## orthorhombic K2NaSb (space group No. 63)
HSE06 results
total magnetic moment per atom: 0.00 μ_B/atom